DFT results

the β-Al₀.₂₅Ga₁.₇₅O₃/β-Al₁.₅Ga₀.₅O₃ heterojunction on β-Al₀.₅Ga₁.₅O₃(001) was studied in a dielectric-dependent hybrid + SOC (remark: this method failed a lab check: barrier for holes), where its valence band discontinuity ΔE_v (positive if higher in β-Al₀.₂₅Ga₁.₇₅O₃) equals 0.274 eV.
β-Al0.5In0.25Ga1.25O3/β-Al1.25Ga0.75O3 on β-Ga2O3(010) was studied in a dielectric-dependent hybrid + SOC (remark: this method failed a lab check: barrier for holes), where its valence band discontinuity ΔE_v (positive if higher in β-Al₀.₅In₀.₂₅Ga₁.₂₅O₃) equals 0.152 eV.
β-Al0.75Ga1.25O3/β-Al1.25In0.5Ga0.25O3 on β-Al1.25In0.5Ga0.25O3(001) was studied in a dielectric-dependent hybrid + SOC (remark: this method failed a lab check: barrier for holes), where its valence band discontinuity ΔE_v (positive if higher in β-Al₀.₇₅Ga₁.₂₅O₃) equals 0.088 eV.
the La₀.₅Y₀.₅ScO₃/SrZrO₃ heterojunction on SrZrO₃(001) was studied in a dielectric-dependent hybrid + SOC, where its valence band discontinuity ΔE_v (positive if higher in La₀.₅Y₀.₅ScO₃) equals 0.596 eV, its calculated bandgap of La₀.₅Y₀.₅ScO₃ equals 6.036 eV and its calculated bandgap of SrZrO₃ equals 5.925 eV.